| crystal | symmetry | case | theory | remark | result |
|---|---|---|---|---|---|
| V$_3$CrAl | #12 | - | r²SCAN | - | quadrupole coupling size (Al) 5.29 MHz; highest NQR line (Al) 1.54 MHz |
| KFe$_3$(SeO$_4$)$_2$(OH)$_6$ | #166 | - | r2SCAN+U | - | rms displacement at 298 K (Se, c) 0.072 Å; rms displacement at 298 K (Se, perpendicular to c) 0.085 Å; rms displacement at 298 K (O, c) 0.103 Å; rms displacement at 298 K (O, perpendicular to c) 0.107 Å |
| SrMn$_2$AsP | #107 | - | r2SCAN shifted to the HSE06 gap | - | computed onset above band gap 0.22 eV; onset of direct absorption at 10 per μm 1.65 eV; direct absorption at 589 nm 19 per μm; efficiency of an ideal solar cell 0.5 μm thick by direct absorption 25.5 % |
| CsMgAsO$_4$ | #148 | - | r²SCAN | - | field gradient Vzz (Cs) 0.141 ×10²¹ V/m²; field gradient's asymmetry (Cs) 0.00; quadrupole coupling size (Cs) 0.012 MHz; highest NQR line (Cs) 0.003 MHz; field gradient Vzz (Mg) 0.063 ×10²¹ V/m²; field gradient's asymmetry (Mg) 0.00 |
| C$_{13}$H$_{13}$CuN$_3$O$_3$ | #4 | - | r2SCAN+rVV10 | - | volume 10 Å³/atom |
| cubic zinc telluride | - | P–vacancy complex (P$_{Te}$–v$_{Te}$) | HSE | P_Te–v_Te can rearrange into a lower defect | net spin moment (charge +1) 0 μB |
| ordered In$_{0.5}$Al$_{0.5}$N | #26 | Mg substitutional on In, μ$_i$ fixed by the host's decomposition phases | r2SCAN with HSE06 band edges | further charges may be stable | formation energy with Fermi level at valence band top (charge 0) 1.53 eV; formation energy with Fermi level at valence band top (charge -1) 2.12 eV |
| Ba$_2$Pd$_2$SiGe$_5$ | #38 | [010]–[100] shear strain: +2.4% | GGA-PBEsol | - | computed band gap 0.0 eV |
| GaAlTe3 | Cc | Fe on Ga's site | r2SCAN+rVV10 with HSE06 band edges | - | unpaired electrons (charge 0) 5; unpaired electrons (charge -1) 4 |
| Rb$_3$GeF$_7$ | #127 | - | r²SCAN | - | formation energy -3.0 eV/atom |
| HRhTe2 | Pmn21 | - | rVV10 | - | lowest optical phonon at the zone centre (negative if imaginary) 28.64 cm⁻¹ |
| WOCl4 | I4 | - | r2SCAN+rVV10 | - | bulk modulus 17 GPa |
| Ga$_2$BiAs | #122 | - | HSE | - | computed band gap with spin-orbit coupling 0.00 eV |
| YScAu2Ga2 | P-3m1 | on the lattice of YScCu2Ga2 | GGA-PBEsol | - | resistivity times mean free path, ρλ (along c) 13.88 10⁻¹⁶ Ω m² |
| YScAg$_2$Ge$_2$ | #156 | - | r²SCAN | - | permittivity at 633 nm (ε1) 11; permittivity at 633 nm (ε2) 33 |
| Y2H2SeS3 | Pm | -1.5% uniaxial strain along [010] | r2SCAN+D3(BJ) | - | longest distance from Se to its first shell of neighbours 2.875 Å; mean transverse strain 0.347 % |
| PbF$_2$(111) (fluorite type)–Pt$_3$Sn(111) interface | - | - | r2SCAN+rVV10 | this method failed a lab check: a work of adhesion's change between two substrates | work of separation 0.640 J/m²; work of adhesion (at most twice the metal's surface energy) 0.642 J/m² |
| ZnGaAsS | #160 | - | r²SCAN | - | nearest neighbours (Ga–S) 2.35 Å; nearest neighbours (Zn–S) 2.40 Å; nearest neighbours (Ga–As) 2.41 Å |
| KAgTiBr$_6$ | #163 | - | r2SCAN+rVV10 | - | volume 32 Å³/atom |
| AlN | - | Mn migration by the interstitial mechanism, wurtzite, charge +2, unpaired electrons: 5 | RPA+ on HSE06's orbitals | r2SCAN's value in the smaller cell, where this and the later corrections are taken, differs from the larger cell's by 0.20 eV; this method missed its lab check | migration barrier (within the (0 0 1) plane) 1.33 eV |
| Ca2(PO4)Cl | Pbcm | electrons | r2SCAN + SOC | - | Seebeck coefficient at 900 K (doping 1e+18 per cm³) -565 μV/K; Seebeck coefficient at 900 K (doping 1e+19 per cm³) -368 μV/K; Seebeck coefficient at 900 K (doping 1e+20 per cm³) -183 μV/K; Seebeck coefficient at 900 K (doping 1e+21 per cm³) -62 μV/K |
| Sr3CuIrO6 | C2/c | - | r²SCAN | - | rms displacement at 298 K (Sr, a) 0.078 Å; rms displacement at 298 K (Sr, b) 0.079 Å; rms displacement at 298 K (Sr, c) 0.075 Å; rms displacement at 298 K (Cu, a) 0.072 Å; rms displacement at 298 K (Cu, b) 0.090 Å; rms displacement at 298 K (Cu, c) 0.072 Å |
| HfZrZn4 | F-43m | neutral Zr vacancy, 24-atom cell, from the pure elements | r²SCAN | - | formation energy 1.7 eV |
| Pt$_7$Pd | #225 | - | EAM (force field) | without LO-TO splitting | highest zone-center phonon frequency 189 cm-1 |
| BaCeI$_2$Br$_2$ | #15 | - | r2SCAN+U | - | density 4.98 g/cm³ |
| Fm-3m Na2Se(111) on Fm-3m Cs2ZrCl6(111) | - | - | r2SCAN+rVV10 with HSE06 band edges | - | valence offset (film less substrate) 3.26 eV; conduction offset (film less substrate) 1.28 eV |
| AuInPd2 | P4/mmm | - | r²SCAN | - | lowest optical phonon at the zone centre (negative if imaginary) 102.8 cm⁻¹ |
| CaCe$_2$ThN$_4$ | #139 | (100) surface plane | r²SCAN | - | work function 1.6 eV |
| P6/mmm TaB2(10-11) on Fddd TiSi2(010) | - | - | r2SCAN+rVV10 | - | work of separation 2.71 J/m²; shortest distance across 2.06 Å; contact potential 0.15 eV |
| NaTlBeCl4 | P21/m | - | r2SCAN shifted to the HSE06 gap + SOC | - | refractive index at 589 nm (at 8° from a) 1.82; refractive index at 589 nm (along b) 1.84; refractive index at 589 nm (nearly perpendicular to the ab plane) 1.87 |
| YMo2Ga2 | I4/mmm | - | r²SCAN | - | resistivity times mean free path along worst axis 34.6 ×10⁻¹⁶ Ω m² |
| Mg$_2$(PO$_4$)Cl | #33 | free carriers (electrons) | r2SCAN + SOC | - | highest power factor over relaxation time (300 K) 2.7 ×10¹⁰ W/(m K² s); highest power factor over relaxation time (600 K) 7.6 ×10¹⁰ W/(m K² s); highest power factor over relaxation time (900 K) 14 ×10¹⁰ W/(m K² s) |